Computed values

r2SCAN+rVV10 gives trigonal Ba2H3I (P-3m1) a magnetic moment of 0.00 μB per formula unit.

DFT (r2SCAN) predicts that LiTiSi (P63/mmc) has a total magnetic moment of 0.00 μB/formula unit.